Q: What does r²SCAN+rVV10 give for Ba3CaSb2 (space group Immm)?
A: The Ba 5p PDOS per atom integrated over occupied states is 6.0, the EF-referenced center of mass of the occupied Ba 5p partial DOS is -14.56 eV, the Sb 5s PDOS per atom integrated over occupied states is 1.8, the EF-referenced center of mass of the occupied Sb 5s partial DOS is -9.06 eV, the Sb 5p PDOS per atom integrated over occupied states is 5.0 and the EF-referenced center of mass of the occupied Sb 5p partial DOS is -2.28 eV.

Task: estimate the r²SCAN+rVV10 result for C20H10Br2N2 (space group C2/c).
Answer: C 2p PDOS per atom integrated over occupied states 2.7, band center ε_2p − E_VBM of occupied C states -5.02 eV, H 1s PDOS per atom integrated over occupied states 0.7, band center ε_1s − E_VBM of occupied H states -5.91 eV, N 2p PDOS per atom integrated over occupied states 3.5 and band center ε_2p − E_VBM of occupied N states -3.94 eV

Q: What does r²SCAN give for Ti2Ru4Ga3 (space group P-3m1)?
A: The Ga 4p PDOS per atom integrated over occupied states is 2.2 and the EF-referenced center of mass of the occupied Ga 4p partial DOS is -3.85 eV.

Task: estimate the r²SCAN result for Al2TeO6 (space group Pnnm).
Answer: O 2p PDOS per atom integrated over occupied states 5.1 and band center ε_2p − E_VBM of occupied O states -2.89 eV

Task: estimate the r²SCAN result for Zr2MnFe (space group P4/mmm).
Answer: Zr 4d PDOS per atom integrated over occupied states 3.2, EF-referenced center of mass of the occupied Zr 4d partial DOS -1.98 eV, Mn 3d PDOS per atom integrated over occupied states 5.6, EF-referenced center of mass of the occupied Mn 3d partial DOS -2.72 eV, Fe 3d PDOS per atom integrated over occupied states 6.9 and EF-referenced center of mass of the occupied Fe 3d partial DOS -1.78 eV

Q: What does r²SCAN give for BaLaMg17 (space group R3m)?
A: The Ba 5p PDOS per atom integrated over occupied states is 6.0, the EF-referenced center of mass of the occupied Ba 5p partial DOS is -13.69 eV, the La 5d PDOS per atom integrated over occupied states is 3.1, the EF-referenced center of mass of the occupied La 5d partial DOS is -1.11 eV, the La 4f PDOS per atom integrated over occupied states is 0.1 and the EF-referenced center of mass of the occupied La 4f partial DOS is -0.73 eV.

Q: What does r²SCAN give for Ba2CdB6O12 (space group R-3)?
A: The Ba 5p PDOS per atom integrated over occupied states is 5.9, the band center ε_5p − E_VBM of occupied Ba states is -10.20 eV, the Cd 4d PDOS per atom integrated over occupied states is 10, the band center ε_4d − E_VBM of occupied Cd states is -5.59 eV, the B 2p PDOS per atom integrated over occupied states is 1.1 and the band center ε_2p − E_VBM of occupied B states is -5.00 eV.

Task: estimate the r²SCAN result for Hf4IrGa3 (space group Pmm2).
Answer: Hf 5d PDOS per atom integrated over occupied states 3.0, EF-referenced center of mass of the occupied Hf 5d partial DOS -2.18 eV, Ir 5d PDOS per atom integrated over occupied states 7.9, EF-referenced center of mass of the occupied Ir 5d partial DOS -3.34 eV, Ga 4s PDOS per atom integrated over occupied states 1.0 and EF-referenced center of mass of the occupied Ga 4s partial DOS -7.05 eV

Task: estimate the r²SCAN result for Li4AmSb2 (space group R-3m).
Answer: Am 6d PDOS per atom integrated over occupied states 1.8, Am 5f PDOS per atom integrated over occupied states 6.9, EF-referenced center of mass of the occupied Am 5f partial DOS -0.46 eV, Sb 5s PDOS per atom integrated over occupied states 1.5, EF-referenced center of mass of the occupied Sb 5s partial DOS -9.40 eV and Sb 5p PDOS per atom integrated over occupied states 4.4

Q: What does r²SCAN give for TbAl4 (space group Imma)?
A: The Tb 5d PDOS per atom integrated over occupied states is 2.6, the EF-referenced center of mass of the occupied Tb 5d partial DOS is -2.51 eV, the Al 3p PDOS per atom integrated over occupied states is 2.1 and the EF-referenced center of mass of the occupied Al 3p partial DOS is -3.62 eV.

Q: What does r²SCAN+rVV10 give for KPSe2S (space group Immm)?
A: The K 3p PDOS per atom integrated over occupied states is 6.0, the band center ε_3p − E_VBM of occupied K states is -13.42 eV, the P 3p PDOS per atom integrated over occupied states is 2.9, the Se 4p PDOS per atom integrated over occupied states is 4.6, the band center ε_4p − E_VBM of occupied Se states is -1.87 eV and the S 3p PDOS per atom integrated over occupied states is 4.4.

Task: estimate the r²SCAN+rVV10 result for AuSn3As (space group C2/m).
Answer: As 4s PDOS per atom integrated over occupied states 1.7, EF-referenced center of mass of the occupied As 4s partial DOS -11.00 eV, As 4p PDOS per atom integrated over occupied states 3.5 and EF-referenced center of mass of the occupied As 4p partial DOS -3.24 eV

Task: estimate the r²SCAN result for BaAg5In (space group I-4m2).
Answer: In 5p PDOS per atom integrated over occupied states 2.7 and EF-referenced center of mass of the occupied In 5p partial DOS -2.78 eV

Q: What does r²SCAN give for Ca4Ti3O10 (space group I4/mmm)?
A: The Ti 3d PDOS per atom integrated over occupied states is 2.0, the band center ε_3d − E_VBM of occupied Ti states is -3.57 eV, the O 2p PDOS per atom integrated over occupied states is 5.1 and the band center ε_2p − E_VBM of occupied O states is -2.35 eV.

Task: estimate the r²SCAN+rVV10 result for Mg2CdZn2Se5 (space group Imm2).
Answer: Cd 4d PDOS per atom integrated over occupied states 10, band center ε_4d − E_VBM of occupied Cd states -7.82 eV, Zn 3d PDOS per atom integrated over occupied states 10, band center ε_3d − E_VBM of occupied Zn states -6.21 eV, Se 4p PDOS per atom integrated over occupied states 5.3 and band center ε_4p − E_VBM of occupied Se states -2.11 eV

Q: What does r²SCAN+rVV10 give for C16H15N3O (space group P21)?
A: The C 2p PDOS per atom integrated over occupied states is 2.8, the band center ε_2p − E_VBM of occupied C states is -4.53 eV, the H 1s PDOS per atom integrated over occupied states is 0.7, the band center ε_1s − E_VBM of occupied H states is -5.22 eV, the O 2p PDOS per atom integrated over occupied states is 4.6 and the band center ε_2p − E_VBM of occupied O states is -3.04 eV.

Task: estimate the r²SCAN result for BaAgZnGa2 (space group I-4m2).
Answer: Ga 4s PDOS per atom integrated over occupied states 1.5, EF-referenced center of mass of the occupied Ga 4s partial DOS -6.17 eV, Ga 4p PDOS per atom integrated over occupied states 2.8 and EF-referenced center of mass of the occupied Ga 4p partial DOS -2.25 eV

Task: estimate the r²SCAN result for Ag5TeO5 (space group C2/m).
Answer: Ag 4d PDOS per atom integrated over occupied states 9.8, EF-referenced center of mass of the occupied Ag 4d partial DOS -3.50 eV, Te 5s PDOS per atom integrated over occupied states 0.7, EF-referenced center of mass of the occupied Te 5s partial DOS -11.13 eV, Te 5p PDOS per atom integrated over occupied states 1.2 and EF-referenced center of mass of the occupied Te 5p partial DOS -7.16 eV

Q: What does r²SCAN+rVV10 give for Fr2SiS4 (space group C2/m)?
A: The Si 3p PDOS per atom integrated over occupied states is 2.2, the S 3p PDOS per atom integrated over occupied states is 4.7 and the band center ε_3p − E_VBM of occupied S states is -1.99 eV.

Q: What does r²SCAN give for La3Pd2ZnIn3 (space group P-62m)?
A: The Zn 3d PDOS per atom integrated over occupied states is 9.9, the EF-referenced center of mass of the occupied Zn 3d partial DOS is -7.56 eV, the In 5s PDOS per atom integrated over occupied states is 1.2, the EF-referenced center of mass of the occupied In 5s partial DOS is -5.46 eV, the In 5p PDOS per atom integrated over occupied states is 2.3 and the EF-referenced center of mass of the occupied In 5p partial DOS is -2.12 eV.

Task: estimate the r²SCAN result for SrAg5In2 (space group Immm).
Answer: Ag 4d PDOS per atom integrated over occupied states 9.8, EF-referenced center of mass of the occupied Ag 4d partial DOS -4.91 eV, In 5s PDOS per atom integrated over occupied states 1.5, EF-referenced center of mass of the occupied In 5s partial DOS -5.50 eV, In 5p PDOS per atom integrated over occupied states 2.6 and EF-referenced center of mass of the occupied In 5p partial DOS -2.35 eV

Q: What does r²SCAN+rVV10 give for RbKNaBi (space group P63mc)?
A: The Rb 4p PDOS per atom integrated over occupied states is 6.0, the band center ε_4p − E_VBM of occupied Rb states is -12.09 eV, the K 3p PDOS per atom integrated over occupied states is 6.0, the band center ε_3p − E_VBM of occupied K states is -15.03 eV, the Bi 6s PDOS per atom integrated over occupied states is 1.8 and the band center ε_6s − E_VBM of occupied Bi states is -9.15 eV.

Task: estimate the r²SCAN result for khibinskite (K2ZrSi2O7).
Answer: O 2p PDOS per atom integrated over occupied states 5.1 and band center ε_2p − E_VBM of occupied O states -2.30 eV

Task: estimate the r²SCAN result for Nb2V2CoNi (space group Amm2).
Answer: Ni 3d PDOS per atom integrated over occupied states 8.8 and EF-referenced center of mass of the occupied Ni 3d partial DOS -2.47 eV

Q: What does r²SCAN give for Cu2CdSn3S8 (space group R-3m)?
A: The Sn 5p PDOS per atom integrated over occupied states is 2.0, the S 3p PDOS per atom integrated over occupied states is 4.7 and the band center ε_3p − E_VBM of occupied S states is -2.93 eV.

Q: What does r²SCAN give for La2Ru3Sn5 (space group Ibam)?
A: The La 5d PDOS per atom integrated over occupied states is 2.2, the EF-referenced center of mass of the occupied La 5d partial DOS is -2.43 eV, the La 4f PDOS per atom integrated over occupied states is 0.2, the EF-referenced center of mass of the occupied La 4f partial DOS is -1.61 eV, the Ru 4d PDOS per atom integrated over occupied states is 7.6 and the EF-referenced center of mass of the occupied Ru 4d partial DOS is -1.95 eV.

Q: What does r²SCAN+rVV10 give for Rb2BaCaBr6 (space group P21/c)?
A: The Rb 4p PDOS per atom integrated over occupied states is 6.0, the band center ε_4p − E_VBM of occupied Rb states is -8.75 eV, the Ba 5p PDOS per atom integrated over occupied states is 6.0, the band center ε_5p − E_VBM of occupied Ba states is -10.78 eV, the Br 4p PDOS per atom integrated over occupied states is 5.8 and the band center ε_4p − E_VBM of occupied Br states is -0.69 eV.

Task: estimate the r²SCAN result for HoNi9In2 (space group P4/mbm).
Answer: Ho 5d PDOS per atom integrated over occupied states 2.3, EF-referenced center of mass of the occupied Ho 5d partial DOS -2.84 eV, Ni 3d PDOS per atom integrated over occupied states 8.8, EF-referenced center of mass of the occupied Ni 3d partial DOS -2.13 eV, In 5s PDOS per atom integrated over occupied states 1.2 and EF-referenced center of mass of the occupied In 5s partial DOS -6.83 eV

Task: estimate the r²SCAN+rVV10 result for BaSn2Bi (space group Cmcm).
Answer: Ba 5p PDOS per atom integrated over occupied states 6.0, EF-referenced center of mass of the occupied Ba 5p partial DOS -14.30 eV, Sn 5s PDOS per atom integrated over occupied states 1.6, EF-referenced center of mass of the occupied Sn 5s partial DOS -7.05 eV, Sn 5p PDOS per atom integrated over occupied states 2.8 and EF-referenced center of mass of the occupied Sn 5p partial DOS -2.66 eV

Q: What does r²SCAN+rVV10 give for NaHg2OsO4 (space group I-4m2)?
A: The Hg 5d PDOS per atom integrated over occupied states is 10, the band center ε_5d − E_VBM of occupied Hg states is -5.83 eV, the Os 5d PDOS per atom integrated over occupied states is 4.8, the band center ε_5d − E_VBM of occupied Os states is -7.58 eV, the O 2p PDOS per atom integrated over occupied states is 4.7 and the band center ε_2p − E_VBM of occupied O states is -5.12 eV.

Task: estimate the r²SCAN result for Zr2Mn (space group P-3m1).
Answer: Zr 4d PDOS per atom integrated over occupied states 3.2, EF-referenced center of mass of the occupied Zr 4d partial DOS -1.71 eV, Mn 3d PDOS per atom integrated over occupied states 5.5 and EF-referenced center of mass of the occupied Mn 3d partial DOS -3.18 eV

Task: estimate the r²SCAN result for AgAlSe2 (space group R-3m).
Answer: Ag 4d PDOS per atom integrated over occupied states 9.8, band center ε_4d − E_VBM of occupied Ag states -3.49 eV, Al 3p PDOS per atom integrated over occupied states 1.8, Se 4p PDOS per atom integrated over occupied states 4.6 and band center ε_4p − E_VBM of occupied Se states -2.60 eV